1. lanthanum bismuth oxide (LaBiO₃) (space group No. 14): DFT (PBEsol) unit-cell volume (Z = 4) 335.5 Å³